DFT results

monoclinic NaSnF$_5$ (C2/c); DFT (r2SCAN); occupation n_5s per Sn atom: 0.5; DOS-weighted average of E − E$_{VBM}$ over occupied Sn 5s states: -5.52 eV; occupation n_5p per Sn atom: 0.6; DOS-weighted average of E − E$_{VBM}$ over occupied Sn 5p states: -2.99 eV; occupation n_2p per F atom: 5.6; DOS-weighted average of E − E$_{VBM}$ over occupied F 2p states: -1.43 eV
cubic Cu$_7$Zn (Fm$\bar{3}$m); DFT (r2SCAN); occupation n_3d per Cu atom: 9.8; occupied Cu 3d band center relative to the Fermi level: -3.12 eV; occupation n_3d per Zn atom: 10; occupied Zn 3d band center relative to the Fermi level: -7.76 eV
NiPd5Al6 (Immm); DFT (r2SCAN); occupation n_3d per Ni atom: 9.0; occupied Ni 3d band center relative to the Fermi level: -2.09 eV; occupation n_4d per Pd atom: 9.4; occupied Pd 4d band center relative to the Fermi level: -4.21 eV; occupation n_3p per Al atom: 2.2; occupied Al 3p band center relative to the Fermi level: -4.38 eV
BaCaAg (P21/c); DFT (r2SCAN); occupation n_5p per Ba atom: 6.0; occupied Ba 5p band center relative to the Fermi level: -14.44 eV; occupation n_4d per Ag atom: 9.9; occupied Ag 4d band center relative to the Fermi level: -5.00 eV
monoclinic Hf$_4$Co$_2$Zn$_5$ (P2/m); DFT (r2SCAN); occupation n_5d per Hf atom: 3.5; occupied Hf 5d band center relative to the Fermi level: -2.29 eV; occupation n_3d per Co atom: 7.9; occupied Co 3d band center relative to the Fermi level: -2.21 eV; occupation n_3d per Zn atom: 9.9; occupied Zn 3d band center relative to the Fermi level: -7.34 eV
cubic Hf$_4$Co$_7$Si$_6$ (Im$\bar{3}$m); DFT (r2SCAN); occupation n_5d per Hf atom: 3.2; occupied Hf 5d band center relative to the Fermi level: -3.57 eV; occupation n_3d per Co atom: 8.0; occupied Co 3d band center relative to the Fermi level: -2.39 eV; occupation n_3p per Si atom: 3.0; occupied Si 3p band center relative to the Fermi level: -4.36 eV
Cs2ZnRu(CN)6 (Fm-3m); DFT (r2SCAN); occupation n_5p per Cs atom: 6.0; DOS-weighted average of E − E$_{VBM}$ over occupied Cs 5p states: -7.62 eV; occupation n_3d per Zn atom: 9.9; DOS-weighted average of E − E$_{VBM}$ over occupied Zn 3d states: -4.42 eV; occupation n_4d per Ru atom: 7.0; DOS-weighted average of E − E$_{VBM}$ over occupied Ru 4d states: -2.07 eV
orthorhombic K$_2$SnI$_4$ (Cmmm); r2SCAN+rVV10; occupation n_3p per K atom: 6.0; DOS-weighted average of E − E$_{VBM}$ over occupied K 3p states: -13.10 eV; occupation n_5s per Sn atom: 2.0; DOS-weighted average of E − E$_{VBM}$ over occupied Sn 5s states: -5.12 eV; occupation n_5p per Sn atom: 1.6; occupation n_5p per I atom: 5.5
triclinic NaNpTe$_2$O$_8$ (P$\bar{1}$); DFT (r2SCAN); occupation n_6d per Np atom: 1.7; DOS-weighted average of E − E$_{VBM}$ over occupied Np 6d states: -3.97 eV; occupation n_5f per Np atom: 3.6; DOS-weighted average of E − E$_{VBM}$ over occupied Np 5f states: -2.55 eV; occupation n_5s per Te atom: 1.4; DOS-weighted average of E − E$_{VBM}$ over occupied Te 5s states: -8.14 eV
fcc Zr; DFT (r2SCAN); occupation n_4d per Zr atom: 3.1; occupied Zr 4d band center relative to the Fermi level: -1.40 eV
rhombohedral Y$_3$Ag$_3$TiS$_8$ (R$\bar{3}$m); DFT (r2SCAN); occupation n_4d per Ag atom: 9.9; DOS-weighted average of E − E$_{VBM}$ over occupied Ag 4d states: -2.88 eV; occupation n_4d per Y atom: 1.8; occupation n_3d per Ti atom: 2.5; DOS-weighted average of E − E$_{VBM}$ over occupied Ti 3d states: -3.08 eV; occupation n_3p per S atom: 4.8
quaternary Heusler CrFeCoGa (F-43m); DFT (r2SCAN); occupation n_4s per Ga atom: 1.2; occupied Ga 4s band center relative to the Fermi level: -7.70 eV; occupation n_4p per Ga atom: 2.7; occupied Ga 4p band center relative to the Fermi level: -3.80 eV
hexagonal BaMo$_3$Se$_3$ (P6$_3$/m); DFT (r2SCAN); occupation n_5p per Ba atom: 6.0; occupied Ba 5p band center relative to the Fermi level: -14.85 eV; occupation n_4d per Mo atom: 5.2; occupied Mo 4d band center relative to the Fermi level: -3.56 eV; occupation n_4p per Se atom: 4.8; occupied Se 4p band center relative to the Fermi level: -4.81 eV
Y5Sn3 (I4/mcm); DFT (r2SCAN); occupation n_4d per Y atom: 2.0; occupied Y 4d band center relative to the Fermi level: -1.73 eV; occupation n_5s per Sn atom: 1.3; occupied Sn 5s band center relative to the Fermi level: -7.56 eV; occupation n_5p per Sn atom: 3.2; occupied Sn 5p band center relative to the Fermi level: -2.24 eV
AgCo(SO4)2 (P-1); r2SCAN+U; occupation n_2p per O atom: 4.9; DOS-weighted average of E − E$_{VBM}$ over occupied O 2p states: -3.51 eV
6R-CaGe$_2$ (R$\bar{3}$m); DFT (r2SCAN); occupation n_4s per Ge atom: 1.5; occupied Ge 4s band center relative to the Fermi level: -9.31 eV; occupation n_4p per Ge atom: 3.1; occupied Ge 4p band center relative to the Fermi level: -3.68 eV